SrHgCl6 (P-1); r2SCAN+rVV10; E_hull 94 meV per atom; atomisation energy per atom 2.69 eV/atom; ρ_calc 3.69 g/cm3; formation enthalpy with spin-orbit coupling -1.372 eV/atom
In2Ru2O7 (Fd-3m); DFT (r2SCAN); C11 355 GPa; C12 139 GPa; C44 81.4 GPa
Mg2RuH6 (Fm-3m); DFT (PBEsol); volume 7.9 Å^3/atom
C8H9N3O2 (P-1); r2SCAN with spin–orbit coupling; magnitude of the valence-band spin splitting 0.00 meV; valence-band spin-splitting coefficient α 0.00 eV Å; SOC-induced conduction-band spin splitting 0.00 meV; k-linear conduction-band spin-splitting coefficient 0.00 eV Å